Calculated properties

[DFT (r2SCAN)] monoclinic W₄Zn₃MgO₁₆ (P2, No. 3): total (electronic + ionic) dielectric constant = 16.7
[r²SCAN+rVV10] Fm-3m NiSi2(111) on I-42d CuPN2(110): d_min (film–substrate) = 1.75 Å, interface dipole = -0.565 eV
[hybrid DFT (HSE06)] Ga₄₀O₆₀ glass (at.%), In replacing Ga (InGa), averaged over sites (remark: this method failed its lab check; a learned potential made the glass; often metastable): (0/-2) level relative to the valence band maximum = 4.20 eV, (0/-2) level's depth below the conduction band minimum = -0.47 eV
[SevenNet-0 (machine-learned potential)] rhombohedral Co₂IrLa (R3̄m, No. 166), cell parameters taken from LaFeCo₂ (remark: without LO-TO splitting): highest optical phonon frequency at Γ = 222 cm⁻¹